Computed values

gallium germanium telluride in R-3m, point defect V(Ga) / r2SCAN+rVV10 with HSE06 band edges (remark: further charges may be stable) / emission FWHM at 300 K for hole capture in charge state -2 0.30 eV
monoclinic aluminum orthoniobate in C2/m, point defect V(Al) / r2SCAN with HSE06 band edges (remark: further charges may be stable) / 300 K emission peak width (FWHM) for capture of a CBM electron by the -2 charge state 0.69 eV
β-Sr2SiO4 in P21/c, Sr vacancy, site 4e at 0.31 0.16 0.08 / HSE06 / 300 K emission peak width (FWHM) for capture of a CBM electron by the -1 charge state 0.86 eV
Ca3WO6 in R-3, Nb on W's site, site 3b at 0 0 0.5 / r2SCAN with HSE06 band edges / 300 K emission peak width (FWHM) for capture of a CBM electron by the 0 charge state 0.72 eV
magnesium selenate in Cmcm, point defect N(O), 8g site at (0.25, 0.47, 0.25) / r2SCAN with HSE06 band edges (remark: further charges may be stable) / emission FWHM at 300 K for hole capture in charge state -1 0.72 eV
TaLi5O5 in C2/m, point defect Mg(Li), Wyckoff position 4i (0.29, 0, 0.15) / r2SCAN with HSE06 band edges (remark: further charges may be stable) / emission FWHM at 300 K for hole capture in charge state 0 0.58 eV
H-type lanthanum pyrosilicate in P-1, point defect V(O), Wyckoff position 2i (0.06, 0.98, 0.15) / r2SCAN with HSE06 band edges (remark: further charges may be stable) / 300 K emission peak width (FWHM) for capture of a CBM electron by the +1 charge state 0.77 eV
Bi2Si3O9 in P63/m, As on Si's site / r2SCAN with HSE06 band edges / emission FWHM at 300 K for hole capture in charge state -1 0.76 eV
columbite-type magnesium metaniobate, point defect V(O), Wyckoff 8d, x = 0.08, y = 0.12, z = 0.59 / r2SCAN with HSE06 band edges (remark: further charges may be stable) / emission FWHM at 300 K for hole capture in charge state +1 0.68 eV
molybdic anhydride in P63/m, point defect Cl(O), Wyckoff site 6h, x = 0.01, y = 0.28, z = 0.25 / r2SCAN with HSE06 band edges (remark: further charges may be stable) / emission FWHM at 300 K for hole capture in charge state 0 0.56 eV
trizirconium tetranitride in Pnma, vanadium substituting for zirconium, multiplicity 4, Wyckoff letter c, fractional position 0.07, 0.25, 0.12 / r2SCAN with HSE06 band edges / emission FWHM at 300 K for hole capture in charge state 0 0.50 eV
tricalcium dinitride in R-3c, point defect V(N) / r2SCAN with HSE06 band edges (remark: further charges may be stable) / emission FWHM at 300 K for hole capture in charge state +1 0.32 eV
β-Si3N4 in P63/m, Zn on Si's site / r2SCAN with HSE06 band edges (remark: further charges may be stable) / 300 K emission peak width (FWHM) for capture of a CBM electron by the -1 charge state 0.65 eV
LiGeBO4 in I-4, point defect Al(Ge) / r2SCAN with HSE06 band edges (remark: further charges may be stable) / 300 K emission peak width (FWHM) for capture of a CBM electron by the 0 charge state 0.88 eV
zinc blende beryllium monosulfide, point defect H(i) / r2SCAN with HSE06 band edges / emission FWHM at 300 K for hole capture in charge state -1 0.64 eV
Cd4Te3Se in P-43m, vanadium substituting for cadmium / r2SCAN+rVV10 with HSE06 band edges / emission FWHM at 300 K for hole capture in charge state 0 0.28 eV
silver gallium ditelluride in I-42d, point defect V(Te) / HSE06 / emission FWHM at 300 K for hole capture in charge state -1 0.25 eV
K3BAs2 in C2/c, point defect C(As) / r2SCAN+rVV10 with HSE06 band edges (remark: further charges may be stable) / 300 K emission peak width (FWHM) for capture of a CBM electron by the 0 charge state 0.36 eV
BeCN2 in I-42d, point defect Fe(Be) / r2SCAN with HSE06 band edges / emission FWHM at 300 K for hole capture in charge state -1 0.80 eV
AlZnPSe in R3m, point defect V(Se) / r2SCAN with HSE06 band edges (remark: further charges may be stable) / 300 K emission peak width (FWHM) for capture of a CBM electron by the +2 charge state 0.42 eV
silicon(IV) selenide in I-42d, point defect Ni(Si) / r2SCAN+rVV10 with HSE06 band edges / emission FWHM at 300 K for hole capture in charge state -2 0.29 eV
MgAs4 in P41212, As vacancy, site 8b at 0.02 0.9 0.13 / r2SCAN with HSE06 band edges (remark: further charges may be stable) / emission FWHM at 300 K for hole capture in charge state -1 0.22 eV
BiLaBa2O6 in C2/m, point defect V(O), Wyckoff position 4i (0.27, 0, 0.19) / r2SCAN with HSE06 band edges (remark: further charges may be stable) / emission FWHM at 300 K for hole capture in charge state 0 0.58 eV
InAlP2 in P-4m2, Ce on In's site / r2SCAN with HSE06 band edges / 300 K emission peak width (FWHM) for capture of a CBM electron by the +1 charge state 0.22 eV